DFT results

1. AgAl [P4/nmm]: DFT (PBEsol) volume of the unit cell 130.7 Å³, number of atoms in the cell 8
2. cubic perovskite SrNbO3 [Pm-3m]: MACE-MPA-0 (machine-learned potential) conventional cell volume (5 atoms) 67.86 Å³
3. platinum [Im-3m]: MS2 unit cell volume 30.19 Å³, number of atoms in the cell 2, volume per atom 15.09 Å³
4. cubic double perovskite strontium magnesium tungstate: r2SCAN meta-GGA volume of the conventional unit cell (40 atoms) 495.2 Å³
5. RbCdF3 [Pm-3m]: CHGNet 0.3.0+D3(BJ) (machine-learned potential) unit cell volume (5 atoms) 89.57 Å³
6. AcOH [R-3m]: r2SCAN meta-GGA unit-cell volume (hexagonal axes, Z = 6) 318.5 Å³, volume per atom 17.69 Å³
7. B2 ScMg [Pm-3m]: MACE-MPA-0 (machine-learned potential) unit cell volume (2 atoms) 46.42 Å³
8. Sr2LuOsO6 [P21/c]: r2SCAN meta-GGA unit-cell volume 269.0 Å³, number of formula units Z 2
9. Y2PtSb2 [R3m]: r2SCAN meta-GGA cell volume V (hexagonal axes, 15 atoms) 400.2 Å³
10. Ta4WMo2As2 [I4/mmm]: r2SCAN+rVV10 unit-cell volume 299.0 Å³, number of atoms in the cell 18, volume per atom 16.61 Å³
11. gallium suboxide [Pca21]: r2SCAN meta-GGA cell volume 187.1 Å³, number of formula units Z 4
12. Cu3Sn [I4/mmm]: TM unit cell volume (8 atoms) 109.3 Å³
13. KNa5Au2O2 [I4/mmm]: DFT (PBE) cell volume 423.5 Å³, number of formula units Z 2
14. BaCaSb2N2 [P-4m2]: MS-PBEl conventional cell volume (6 atoms) 134.1 Å³, volume per atom 22.35 Å³
15. NaMg2Al2SbTe4 [Cm]: r2SCAN+rVV10 cell volume 654.8 Å³, number of formula units Z 2, volume per atom 32.74 Å³
16. cubic SrZrO3 [Pm-3m]: DFT (PBE) unit cell volume 72.64 Å³, number of atoms in the cell 5
17. InVO3 [Cc]: r2SCAN+U unit cell volume (20 atoms) 226.8 Å³
18. Ga3Se3S [R-3m]: TM unit-cell volume (hexagonal axes, Z = 6) 891.3 Å³
19. Mg2AgGaTe3Se [P1]: DFT (PBEsol) volume of the conventional unit cell (8 atoms) 239.2 Å³
20. LiHg2Cd4Ga [I4/mcm]: r2SCAN meta-GGA cell volume V 683.5 Å³, number of formula units Z 4
21. MgZnBiSbN4 [Pc]: r2SCAN meta-GGA cell volume (16 atoms) 237.3 Å³, volume per atom 14.83 Å³
22. LaIr3Sn2 [P6/mmm]: r2SCAN meta-GGA volume of the unit cell 121.0 Å³, number of formula units Z 1, volume per atom 20.17 Å³
23. Ta5B4C2 [Immm]: DFT (PBE) volume of the conventional unit cell 237.4 Å³, number of formula units Z 2, volume per atom 10.79 Å³
24. Rb2LiTbCl6 [Fm-3m]: r2SCAN+rVV10 volume of the unit cell (Z = 4) 1082 Å³